DFT results

With r2SCAN+rVV10, we obtain for a (010) slab of CsMnSe₃Sm (No. 63) (Cs-terminated, with 2 Se beneath) (remark: 4f levels left out) a tensile surface stress averaged over directions of -0.2 N/m.
Calculations on Ni₁₇Sc₂ (No. 166) with DFT-r2SCAN yield a states at the Fermi level per eV per atom of its element (Sc 3d) of 0.27 and a states at the Fermi level per eV per atom of its element (Ni 3d) of 1.08.